Computed values

formula  symmetry  theory  result
BaY3F11  P-1  DFT-r2SCAN  effective hole mass along a direction 13° from the a axis 31 mₑ
HgB2C8N8  P-3m1  r2SCAN+rVV10  m* of holes parallel to the (001) plane 6.8 mₑ